First-principles data

At the r2SCAN level, BaPdInGe2 [I4mm] shows a states at the Fermi level of 0.34 per eV per atom. At the r2SCAN level, Co2CuSi2 [P4/mbm] shows a states at the Fermi level of 0.24 per eV per atom. At the r2SCAN level, Mg4In10Ga [I4/m] shows a states at the Fermi level of 0.40 per eV per atom. According to r2SCAN, Mg4Cu3Au [P4/mmm] has a states at the Fermi level of 0.28 per eV per atom. At the r2SCAN level, Ta4Nb2Fe7 [R-3m] shows a states at the Fermi level of 0.79 per eV per atom. At the r2SCAN level, Co8RuSe8 [Fm-3m] shows a states at the Fermi level of 0.40 per eV per atom. At the r2SCAN level, SmRh3B [Pm-3m] shows a states at the Fermi level of 0.57 per eV per atom. At the r2SCAN+rVV10 level, Ni2CrTe3 [P21/m] shows a states at the Fermi level of 0.42 per eV per atom. At the r2SCAN level, LaPd3O4 [Pm-3n] shows a states at the Fermi level of 0.39 per eV per atom. According to r2SCAN, Ag2Au2Ga3 [C2/m] has a states at the Fermi level of 0.24 per eV per atom. At the r2SCAN level, Ba2Zn17 [R-3m] shows a states at the Fermi level of 0.34 per eV per atom. According to r2SCAN, VMnRuGa [P4mm] has a states at the Fermi level of 0.63 per eV per atom.